Calculated properties

PdPtGe2 (P-3m1) by DFT-r2SCAN → CIE 1976 lightness 83, a* value -3, color parameter b* 3, CIELAB chroma C* 4
V2Cr3Ge (P6_3/mmc, hexagonal) by DFT-r2SCAN → CIE 1976 lightness 82, a* value 1, color parameter b* -2, CIELAB chroma C* 2
Mg4HfPt5 (P4/mmm) by DFT-r2SCAN → CIE 1976 lightness 84, a* value 0.00, color parameter b* 14, CIELAB chroma C* 14
Sc2Pt5Au (Pbam, orthorhombic) by DFT-r2SCAN → CIE 1976 lightness 84, a* value 0.00, color parameter b* -3, CIELAB chroma C* 3